* Mg4B6O12S in I-43m, n-type conduction: HSE06 with spin–orbit coupling thermoelectric power at 300 K and a carrier density of 1e+18 cm⁻³ -406 uV/K, thermoelectric power at 300 K and a carrier density of 1e+19 cm⁻³ -215 uV/K, thermoelectric power at 300 K and a carrier density of 1e+20 cm⁻³ -70 uV/K
* Dion–Jacobson rubidium calcium niobate, n-type conduction: HSE06 with spin–orbit coupling thermoelectric power at 300 K and a carrier density of 1e+18 cm⁻³ -431 uV/K, thermoelectric power at 300 K and a carrier density of 1e+19 cm⁻³ -233 uV/K, thermoelectric power at 300 K and a carrier density of 1e+20 cm⁻³ -59 uV/K, thermoelectric power at 300 K and a carrier density of 1e+21 cm⁻³ -21 uV/K
* kotoite (magnesium orthoborate), holes: HSE06 with spin–orbit coupling thermoelectric power at 300 K and a carrier density of 1e+18 cm⁻³ 752 uV/K, thermoelectric power at 300 K and a carrier density of 1e+19 cm⁻³ 554 uV/K, thermoelectric power at 300 K and a carrier density of 1e+20 cm⁻³ 359 uV/K, thermoelectric power at 300 K and a carrier density of 1e+21 cm⁻³ 179 uV/K
* RbCuPdSe5 in P2_1/m, n-type conduction: r2SCAN with spin–orbit coupling (remark: The undoped crystal's own electrons and holes change the coefficient by 10 μV/K or more up to 10¹⁸ per cm³ at 900 K, and the second set's often at heavier doping and lower temperature too. Those values hang on the gap, and on giving electrons and holes the same relaxation time. r2SCAN usually makes a gap too narrow. HSE06 gives these bands a gap of 1.75 eV) thermoelectric power at 300 K and a carrier density of 1e+18 cm⁻³ -569 uV/K, thermoelectric power at 300 K and a carrier density of 1e+19 cm⁻³ -371 uV/K, thermoelectric power at 300 K and a carrier density of 1e+20 cm⁻³ -180 uV/K, thermoelectric power at 300 K and a carrier density of 1e+21 cm⁻³ -48 uV/K